At the r2SCAN level, Cu$_5$Al (space group P$\bar{6}$2m) shows an elongation of the Wulff polyhedron of 1.02, an equilibrium crystal shape (ECS) flatness of 1, a relative area of the most exposed facet family in the Wulff construction of 42 %, an area-averaged γ of the equilibrium crystal shape (ECS) of 1.63 J/m^2, an energy of formation of a 5 nm nanocrystal of 0.017 eV per atom and a sphericity Ψ of the equilibrium particle shape of 0.94.
At the r2SCAN+rVV10 level, ScPtIn (space group P$\bar{6}$2m) shows an elongation of the Wulff polyhedron of 1, an equilibrium crystal shape (ECS) flatness of 1.164, a relative area of the most exposed facet family in the Wulff construction of 41 %, an area-averaged γ of the equilibrium crystal shape (ECS) of 1.57 J/m^2, an energy of formation of a 5 nm nanocrystal of -0.789 eV per atom and a sphericity Ψ of the equilibrium particle shape of 0.97.
According to r2SCAN+rVV10, ZnBe$_3$Te$_4$ (space group P$\bar{4}$3m) has an elongation of the Wulff polyhedron of 1, an equilibrium crystal shape (ECS) flatness of 1, a relative area of the most exposed facet family in the Wulff construction of 100 %, an area-averaged γ of the equilibrium crystal shape (ECS) of 0.53 J/m^2, an energy of formation of a 5 nm nanocrystal of -0.359 eV per atom and a sphericity Ψ of the equilibrium particle shape of 0.90.